Calculated properties

## samarium oxide (space group Ia$\bar{3}$, no. 206)
DFT (r2SCAN) results
Froehlich coupling parameter of the electron polaron: 1.90
binding energy of the electron polaron: 131 meV
electron-polaron mass m$_{pol}$: 0.76 mₑ
mean LO phonon frequency ω$_{LO}$: 67 meV